Simulation summary

| compound | space group | system | method | remark | result |
|---|---|---|---|---|---|
| AgCd₂AlSe₄ | I4̄2m, No. 121 | p-type transport | r2SCAN + SOC | - | maximum PF/τ at 300 K 19 ×10¹⁰ W/(m K² s); maximum PF/τ at 600 K 37 ×10¹⁰ W/(m K² s); maximum PF/τ at 900 K 46 ×10¹⁰ W/(m K² s) |
| ordered Mg₀.₅Zn₀.₅Se | P3m1, No. 156 | p-type transport | HSE06 + SOC | - | maximum PF/τ at 300 K 7.6 ×10¹⁰ W/(m K² s); maximum PF/τ at 600 K 21 ×10¹⁰ W/(m K² s); maximum PF/τ at 900 K 40 ×10¹⁰ W/(m K² s) |
| LaVO₄ | P4/nbm, No. 125 | conduction electrons | HSE06 + SOC | - | maximum PF/τ at 300 K 6.7 ×10¹⁰ W/(m K² s); maximum PF/τ at 600 K 20 ×10¹⁰ W/(m K² s); maximum PF/τ at 900 K 31 ×10¹⁰ W/(m K² s) |
| ordered In₀.₅Al₀.₅P | I4̄2d, No. 122 | conduction electrons | r2SCAN + SOC | - | maximum PF/τ at 300 K 9.1 ×10¹⁰ W/(m K² s); maximum PF/τ at 600 K 37 ×10¹⁰ W/(m K² s); maximum PF/τ at 900 K 81 ×10¹⁰ W/(m K² s) |
| CaMg₃O₄ | Pmmm, No. 47 | conduction electrons | HSE06 + SOC | - | maximum PF/τ at 300 K 2.5 ×10¹⁰ W/(m K² s); maximum PF/τ at 600 K 6.9 ×10¹⁰ W/(m K² s); maximum PF/τ at 900 K 12 ×10¹⁰ W/(m K² s) |
| Ca2Bi2O2Se3 | C2/m | electrons | r2SCAN + SOC | The undoped crystal's own electrons and holes change the coefficient by 10 μV/K or more up to 10¹⁹ per cm³ at 900 K, and the second set's often at heavier doping and lower temperature too. Those values hang on the gap, and on giving electrons and holes the same relaxation time. r2SCAN usually makes a gap too narrow. HSE06 gives these bands a gap of 0.97 eV | maximum PF/τ at 300 K 22 ×10¹⁰ W/(m K² s); maximum PF/τ at 600 K 50 ×10¹⁰ W/(m K² s); maximum PF/τ at 900 K 65 ×10¹⁰ W/(m K² s) |
| CaCu₂S₂ | P3̄m1, No. 164 | conduction electrons | HSE06 + SOC | - | maximum PF/τ at 300 K with a Seebeck coefficient of at least 100 μV/K in magnitude 1.9 ×10¹⁰ W/(m K² s) |
| moissanite-6H (SiC) | - | p-type transport | r2SCAN + SOC | - | maximum PF/τ at 300 K 12 ×10¹⁰ W/(m K² s) |
| Mg₃PN | P4/mbm, No. 127 | p-type transport | HSE06 + SOC | - | maximum PF/τ at 600 K with a Seebeck coefficient of at least 100 μV/K in magnitude 18 ×10¹⁰ W/(m K² s) |
| YNbO₄ | P2/c, No. 13 | conduction electrons | HSE06 + SOC | - | maximum PF/τ at 300 K 11 ×10¹⁰ W/(m K² s); maximum PF/τ at 600 K 20 ×10¹⁰ W/(m K² s); maximum PF/τ at 900 K 25 ×10¹⁰ W/(m K² s) |
| ZnBeS₂ | Pmc2₁, No. 26 | p-type transport | r2SCAN + SOC | - | maximum PF/τ at 300 K with a Seebeck coefficient of at least 100 μV/K in magnitude 4.7 ×10¹⁰ W/(m K² s); maximum PF/τ at 600 K with a Seebeck coefficient of at least 100 μV/K in magnitude 22 ×10¹⁰ W/(m K² s) |
| ScAuSi | P-6m2 | electrons | HSE06 + SOC | - | maximum PF/τ at 300 K 4.8 ×10¹⁰ W/(m K² s); maximum PF/τ at 600 K 7.1 ×10¹⁰ W/(m K² s); maximum PF/τ at 900 K 5.1 ×10¹⁰ W/(m K² s) |